r2SCAN+rVV10 run on WSn2Se6 [P-6m2, hexagonal] finished: cell volume = 225.0 Å³, number of formula units Z = 1